Simulation summary

Within CHGNet 0.3.0 (machine-learned potential), SnPbO3 (C2/m) is found to have a unit-cell volume (Z = 4) of 309.5 Å³ and a volume per atom of 15.47 Å³.
InLaCa2Se2S2 (P2/m) was studied in WC, where its unit-cell volume (8 atoms) equals 209.8 Å³.